Simulation summary

With r2SCAN, we obtain for Au₃Ag₄ [C2/m] a unit-cell volume of 249.2 Å³, a number of formula units Z of 2 and a volume per atom of 17.80 Å³. Calculations on USi₃ [Pm3̄m] with HSE06 yield a unit-cell volume (Z = 1) of 63.45 Å³ and a volume per atom of 15.86 Å³. With r2SCAN, we obtain for Ni₇PdSi₈ [Cm] a unit-cell volume of 393.1 Å³, a number of formula units Z of 2 and a volume per atom of 12.28 Å³. Calculations on Na2PdH4 [I4/mmm] with PET-MAD-S 1.6 (machine-learned potential) yield a unit-cell volume of 182.4 Å³ and a number of atoms in the cell of 14. With SevenNet-0 (machine-learned potential), we obtain for Pt7PdGeSi7 [Pm] a unit-cell volume (Z = 1) of 249.8 Å³ and a volume per atom of 15.61 Å³. Calculations on NbTaP₂ [Pc] with PET-OMAD-S (machine-learned potential) yield a unit-cell volume of 124.1 Å³ and a number of formula units Z of 2. Calculations on Al₂Rh₄MnCr [P4/mmm] with OFR2 yield a unit-cell volume (8 atoms) of 106.5 Å³. With r2SCAN, we obtain for TiLaO₂Te [P4/mmm] a unit-cell volume (5 atoms) of 93.49 Å³. Calculations on NiBaGe₃ [I4mm] with PBEsol yield a unit-cell volume (Z = 2) of 196.4 Å³. With r2SCAN, we obtain for Ir₂TaTiY [I4̄m2] a unit-cell volume (Z = 2) of 198.1 Å³. Calculations on Ga₃Mg₃Li [Cmcm] with r2SCAN yield a unit-cell volume (Z = 4) of 536.2 Å³ and a volume per atom of 19.15 Å³. Calculations on brucite-type H₂FeO₂ with rev-vdW-DF2 yield a unit-cell volume (5 atoms) of 40.15 Å³ and a volume per atom of 8.031 Å³. With r2SCAN+rVV10, we obtain for PdAlIrSiTe2 [P21/c] a unit-cell volume (Z = 4) of 478.6 Å³ and a volume per atom of 19.94 Å³. Calculations on CuW₄Ta₅ [P4/mmm] with r2SCAN+SOC yield a unit-cell volume of 164.7 Å³ and a number of atoms in the cell of 10. With PET-OMat-S+D3(BJ) (machine-learned potential), we obtain for MoWS₂Se₂ [Pmc2₁] a unit-cell volume of 225.7 Å³ and a number of atoms in the cell of 12. Calculations on Ca₂SrSe₃ [P3̄m1] with r2SCAN yield a unit-cell volume of 166.5 Å³, a number of atoms in the cell of 6 and a volume per atom of 27.76 Å³. With PBEsol, we obtain for Zn₃La₂Mg [P4/mmm] a unit-cell volume of 133.9 Å³, a number of formula units Z of 1 and a volume per atom of 22.31 Å³. With MACE-MPA-0+D3(BJ) (machine-learned potential), we obtain for Al₃InO₆ [R3] a unit-cell volume (hexagonal axes) of 285.6 Å³ and a number of formula units Z of 3. With optB88-vdW, we obtain for Cd₄As₂Se [P6̄m2] a unit-cell volume of 216.8 Å³ and a number of formula units Z of 1. Calculations on B₅N₂P₂Sb [R3m] with optB88-vdW yield a unit-cell volume (hexagonal axes, 30 atoms) of 325.5 Å³ and a volume per atom of 10.85 Å³. Calculations on NbSi₅C₆ [P3m1] with GFN1-xTB (tight binding) yield a unit-cell volume of 140.5 Å³ and a number of formula units Z of 1. Calculations on HfZr₃Ba₄O₁₂ [P4/mmm] with PBEsol yield a unit-cell volume of 291.1 Å³, a number of atoms in the cell of 20 and a volume per atom of 14.55 Å³. With HSE06, we obtain for ordered Hf₀.₇₅Zr₀.₂₅Se₂ [P2/m] a unit-cell volume of 301.6 Å³ and a number of atoms in the cell of 12. Calculations on CuAl₃S₃Te₂ [P6̄2m] with PET-OMAD-S (machine-learned potential) yield a unit-cell volume (Z = 1) of 244.4 Å³ and a volume per atom of 27.16 Å³.